MoTa2N3 (P-6) | r2SCAN | cell volume V (Z = 1): 67.27 Å³
W2Hf2N5 (C2/m) | PET-OMat-S (machine-learned potential) | unit cell volume (18 atoms): 207.3 Å³ | volume per atom: 11.52 Å³
VTa2 (P4/nmm) | MS0 | cell volume V (Z = 2): 97.19 Å³
copper indium disulfide (C2/m) | HSE06 | unit cell volume (Z = 2): 183.4 Å³
AgMgSr2 (P4/mmm) | PBEsol | cell volume: 126.5 Å³ | number of atoms in the cell: 4 | volume per atom: 31.63 Å³
Ga6Y17GdO36 (Cm) | PBE0 | conventional cell volume (Z = 2): 1589 Å³
Cu2TlAlSe4 (C2) | PBEsol | unit cell volume: 371.1 Å³ | number of formula units Z: 2
antifluorite dilithium telluride (Fm-3m) | PBEsol | unit-cell volume (Z = 4): 268.0 Å³
Al2Ga3AsSb4 (R3m) | HSE06 | unit-cell volume (hexagonal axes): 837.7 Å³ | number of formula units Z: 3
TiHf2CN2 (Pm) | PBEsol | cell volume V (Z = 2): 131.8 Å³
Pb3CdSnS5 (R3m) | r2SCAN | conventional cell volume (hexagonal axes): 746.0 Å³ | number of formula units Z: 3 | volume per atom: 24.87 Å³
Mn2La2O3S2 (I4/mmm) | r2SCAN | unit cell volume: 304.0 Å³ | number of formula units Z: 2 | volume per atom: 16.89 Å³
ZnPd2PtO6 (Cmmm) | r2SCAN | unit cell volume: 221.4 Å³ | number of atoms in the cell: 20
HfSnZn2O6 (R3) | r2SCAN | conventional cell volume (hexagonal axes): 342.0 Å³ | number of atoms in the cell: 30
CaB2O4 (Cccm) | MS-PBEl | cell volume: 281.1 Å³ | number of atoms in the cell: 28
MoRu5 (Cmmm) | PET-OMat-S (machine-learned potential) | unit-cell volume: 169.5 Å³ | number of atoms in the cell: 12 | volume per atom: 14.13 Å³
MnCa4S5 (R-3m) | r2SCAN+rVV10 | unit cell volume (hexagonal axes): 649.2 Å³ | number of atoms in the cell: 30
Lu4BC5 (P4/mmm) | r2SCAN | unit-cell volume (Z = 1): 130.3 Å³
Zn12RbCs2As9 (Cmmm) | PET-MAD-S 1.6 (machine-learned potential) | cell volume V: 1099 Å³ | number of formula units Z: 2
Zr5Se8 (Cm) | r2SCAN+rVV10 | unit cell volume: 613.1 Å³ | number of formula units Z: 2
OsFe6Re4Ta2 (R-3m) | r2SCAN | volume of the unit cell (hexagonal axes, Z = 3): 524.5 Å³ | volume per atom: 13.45 Å³
Al3As2Sb (I-4m2) | PBE | volume of the conventional unit cell (Z = 2): 307.9 Å³ | volume per atom: 25.66 Å³
InCu4Lu (F-43m) | PET-OMat-S (machine-learned potential) | cell volume V (Z = 4): 368.3 Å³
Zn3PbSe2Te2 (R3m) | PBE | unit-cell volume (hexagonal axes, 24 atoms): 761.7 Å³